Simulation summary

compound & symmetry & theory & result \\
\hline
Ba$_2$CaSn$_3$O$_9$ & Cmmm & rigid-ion Morse (force field) & volume of the unit cell (30 atoms) 410.2 Å³ \\
La$_2$InGe & Amm2 & PBEsol & unit-cell volume 229.4 Å³; number of formula units Z 2 \\
Hf$_2$Ti$_7$C$_6$ & R-3 & r²SCAN & unit cell volume (hexagonal axes, 45 atoms) 575.1 Å³ \\
NaSn$_2$As$_2$ & R-3m & PBE & unit cell volume (hexagonal axes, 15 atoms) 402.4 Å³ \\
Al$_2$PBi & R3m & PET-OMat-S (machine-learned potential) & conventional cell volume (hexagonal axes, 12 atoms) 319.2 Å³; volume per atom 26.60 Å³ \\
Cs$_2$V$_2$Br$_5$F & Amm2 & r2SCAN+U & conventional cell volume 625.0 Å³; number of formula units Z 2 \\
C$_4$H$_8$N$_2$Se$_4$ & C2/m & r2SCAN+D3(BJ) & unit cell volume 554.7 Å³; number of formula units Z 2; volume per atom 15.41 Å³ \\
Nb (niobium) & Pm-3n & revTPSS & cell volume (8 atoms) 147.2 Å³ \\